{"formula": "CsIn2PuBr6", "sg": "P1, #1", "xc": "r2SCAN+rVV10", "Pu atomic magnetic moment μ(Pu) [μB]": 4.81}
{"formula": "WTeO6", "sg": "R-3", "case": "electrons", "xc": "HSE06 + spin-orbit coupling", "Seebeck coefficient at 300 K and a carrier concentration of 1e+18 cm⁻³ [uV/K]": -519, "Seebeck coefficient at 300 K and a carrier concentration of 1e+19 cm⁻³ [uV/K]": -322, "Seebeck coefficient at 300 K and a carrier concentration of 1e+20 cm⁻³ [uV/K]": -143, "Seebeck coefficient at 300 K and a carrier concentration of 1e+21 cm⁻³ [uV/K]": -38}
{"formula": "LaNiRhSn2 (100)", "sg": "P4/nmm, #129", "case": "6.6 Å thick film", "xc": "r2SCAN", "work function φ [eV]": 3.9}
{"formula": "Ba2IrN2", "sg": "I4/mmm, #139", "xc": "r2SCAN", "Ir-site μ_spin magnitude (incl. SOC) [μB]": 0.17, "total spin moment (SOC included) [μB per formula unit]": 0.61}
{"formula": "VRuRhAl", "sg": "F-43m", "xc": "r2SCAN", "electronic DOS at the Fermi energy [per eV per atom]": 0.93}
{"formula": "Fm-3m LuN(100) on Pm-3m Ca3SnO(110), fit 2", "xc": "r2SCAN+rVV10", "work of separation [J/m²]": 0.661, "closest atomic contact across the interface [angstrom]": 2.49, "dipole-induced potential shift at the interface [eV]": 0.329}
{"formula": "MnPd8Al2", "sg": "C2/m, #12", "xc": "r2SCAN", "elastic tensor component C11 [GPa]": 247, "elastic tensor component C12 [GPa]": 142, "elastic tensor component C13 [GPa]": 104, "elastic tensor component C22 [GPa]": 221, "elastic tensor component C23 [GPa]": 136, "elastic tensor component C33 [GPa]": 255}
{"formula": "zinc-blende GaAs", "sg": "F-43m", "case": "S on As's site next to Zn on Ga's site", "xc": "HSE06", "E_bind for E_F at the VBM (positive if bound) [eV]": 0.58, "E_bind for E_F at midgap (positive if bound) [eV]": 0.58, "E_bind for E_F at the CBM (positive if bound) [eV]": 0.58, "E_bind for neutral pair from neutral constituents (positive if bound) [eV]": 1.93}